Computed values

## Sr2NiSbO6 (I4/m)
r²SCAN+U results
unit cell volume (20 atoms): 243.2 Å³

## Li6Fe3Sc5S14 (P3m1)
DFT (r2SCAN) results
unit cell volume: 516.0 Å³
number of atoms in the cell: 28

## FeBi2SnO6 (Cm)
SevenNet-0 (machine-learned potential) results
remark: not the ground state
unit cell volume (20 atoms): 295.4 Å³

## MnFeF6 (C2/c)
r²SCAN+U results
unit cell volume (Z = 8): 805.8 Å³

## B11 TiAg (P4/nmm)
DFT (r2SCAN) results
unit cell volume (Z = 2): 68.56 Å³
volume per atom: 17.14 Å³

## Ru2Sn (Pnma)
r²SCANh results
unit cell volume (12 atoms): 185.8 Å³

## La2NiCu (Amm2)
MACE-MPA-0 (machine-learned potential) results
unit cell volume: 192.7 Å³
number of atoms in the cell: 8

## CaLaCu2Si4 (Amm2)
HSE12 results
unit cell volume (16 atoms): 290.7 Å³